Simulation summary

When In3Au3Pd2 (Pbam, No. 55) is calculated with r²SCAN+rVV10, the volume of the conventional unit cell is 284.3 Å³, the number of formula units Z is 2 and the volume per atom is 17.77 Å³.
We ran r²SCAN+rVV10 on NaSb (P21/c, No. 14) and found that its unit-cell volume (Z = 8) is 466.9 Å³ and its volume per atom is 29.18 Å³.
We ran HSE06 on SnSiGe5C (Pm, No. 6) and found that its volume of the conventional unit cell (8 atoms) is 164.5 Å³.
We ran r2SCAN on TiMoTa4Nb6 (Imm2, No. 44) and found that its cell volume V (Z = 2) is 425.5 Å³ and its volume per atom is 17.73 Å³.
When ScSbS3 (P21/m, No. 11) is calculated with r²SCAN+rVV10, the conventional cell volume is 232.5 Å³, the number of formula units Z is 2 and the volume per atom is 23.25 Å³.
We ran r²SCAN+U+rVV10 on MnCd2I6 (P-31m, No. 162) and found that its unit cell volume is 317.5 Å³ and its number of formula units Z is 1.
We ran r²SCAN+rVV10 on CuNaTe (P63/mmc, No. 194) and found that its volume of the conventional unit cell is 139.5 Å³ and its number of formula units Z is 2.
When NbTi3Si4 (Pm) is calculated with PBEsol, the unit cell volume is 117.2 Å³ and the number of formula units Z is 1.
We ran r2SCAN on Zr3N4 (Pnma) and found that its volume of the conventional unit cell (28 atoms) is 358.1 Å³.
When tetragonal YOCl is calculated with PBE, the unit cell volume (6 atoms) is 103.2 Å³ and the volume per atom is 17.21 Å³.
When Au3RbCs2As2 (R-3m, No. 166) is calculated with r²SCAN+rVV10, the conventional cell volume (hexagonal axes, Z = 3) is 764.2 Å³.
When WMoSc4N8 (F222, No. 22) is calculated with MACE-MPA-0+D3(BJ) (machine-learned potential), the unit cell volume (56 atoms) is 718.4 Å³.
We ran PBE0 on hexagonal BaF2 and found that its volume of the conventional unit cell is 102.9 Å³, its number of atoms in the cell is 6 and its volume per atom is 17.15 Å³.
When CdN6 (P21/c) is calculated with rev-vdW-DF2, the unit-cell volume is 414.1 Å³ and the number of formula units Z is 4.
We ran r2SCAN on AlZnLa (P-6m2, No. 187) and found that its cell volume V (Z = 1) is 71.97 Å³.
When Ag8Ba (I4/m, No. 87) is calculated with r2SCAN, the conventional cell volume (Z = 2) is 419.2 Å³.
We ran PET-OMat-S (machine-learned potential) on CuSr2F6 (Cmce, No. 64) and found that its unit cell volume is 558.5 Å³ and its number of atoms in the cell is 36.
We ran HSE06 on AgAlTe2 (P21/c) and found that its cell volume V is 486.4 Å³ and its number of formula units Z is 4.
When Hf26Fe (I23) is calculated with r2SCAN, the volume of the conventional unit cell is 1180 Å³, the number of formula units Z is 2 and the volume per atom is 21.85 Å³.
We ran LDA on ZrPbS3 (R3m, No. 160) and found that its volume of the unit cell (hexagonal axes, Z = 3) is 338.8 Å³.
When FeMn3Y2 (R-3m, No. 166) is calculated with r2SCAN, the volume of the unit cell (hexagonal axes, Z = 3) is 348.3 Å³.
When PdNi3GeSi3 (Pm, No. 6) is calculated with PET-OMat-S (machine-learned potential), the cell volume V (Z = 1) is 106.1 Å³.
When TiLi3NaS4 (P-43m, No. 215) is calculated with LAK, the conventional cell volume (9 atoms) is 207.5 Å³.
When Al3RuMn2 (P4/mmm, No. 123) is calculated with MACE-MPA-0 (machine-learned potential), the unit-cell volume (Z = 1) is 81.00 Å³.
We ran r2SCAN on inverse trirutile WCr2O6 and found that its cell volume V (18 atoms) is 186.1 Å³.
We ran MACE-MPA-0 (machine-learned potential) on Sc3CdO (Pm-3m, No. 221) and found that its volume of the unit cell (5 atoms) is 86.52 Å³.
When SnTlF3 (Pm-3m, No. 221) is calculated with PBE, the unit cell volume (5 atoms) is 104.2 Å³.
When MnCoPd3Ni3 (P-4m2) is calculated with SevenNet-l3i5 (machine-learned potential), the unit cell volume is 103.5 Å³ and the number of atoms in the cell is 8.
When KLiBi2O6 (R3) is calculated with PBEsol, the unit-cell volume (hexagonal axes, 30 atoms) is 410.7 Å³.
When SnTlIn2Ti12 (P-6m2, No. 187) is calculated with MACE-MPA-0 (machine-learned potential), the unit cell volume is 290.3 Å³, the number of formula units Z is 1 and the volume per atom is 18.14 Å³.
When Sc12Cu6Ga (Im-3) is calculated with r2SCAN, the volume of the unit cell is 749.4 Å³ and the number of formula units Z is 2.
We ran MACE-MPA-0 (machine-learned potential) on Ca2SrBaO2S2 (P3m1, No. 156) and found that its volume of the unit cell is 201.4 Å³ and its number of formula units Z is 1.